[HSE06+SOC] chalcopyrite cadmium tin diarsenide in #122, hole carriers: peak relaxation-time-normalized power factor at 300 K with S at least 100 μV K⁻¹ in absolute value = 5.1 ×10¹⁰ W/(m K² s), peak relaxation-time-normalized power factor at 600 K with S at least 100 μV K⁻¹ in absolute value = 24 ×10¹⁰ W/(m K² s)
[r2SCAN+SOC] Ga2SnSe4 in #66, hole carriers: peak relaxation-time-normalized power factor at 300 K with S at least 100 μV K⁻¹ in absolute value = 6.8 ×10¹⁰ W/(m K² s)
[r2SCAN+SOC] CuZn2AlSe4 in #121, hole carriers: highest power factor normalised by the relaxation time at 300 K = 14 ×10¹⁰ W/(m K² s), highest power factor normalised by the relaxation time at 600 K = 38 ×10¹⁰ W/(m K² s), highest power factor normalised by the relaxation time at 900 K = 51 ×10¹⁰ W/(m K² s)
[r2SCAN+SOC] Ag2CdSnS4 in #6, hole carriers (remark: The undoped crystal's own electrons and holes change the coefficient by 10 μV/K or more up to 10²⁰ per cm³ at 300 K, up to 10²⁰ at 600 K and up to 10²⁰ at 900 K, and the second set's often at heavier doping and lower temperature too. Those values, of which some even have their sign reversed, hang on the gap, and on giving electrons and holes the same relaxation time. r2SCAN can close a real gap. HSE06 gives these bands a gap of 0.41 eV): highest power factor normalised by the relaxation time at 300 K = 5.0 ×10¹⁰ W/(m K² s), highest power factor normalised by the relaxation time at 600 K = 15 ×10¹⁰ W/(m K² s), highest power factor normalised by the relaxation time at 900 K = 26 ×10¹⁰ W/(m K² s)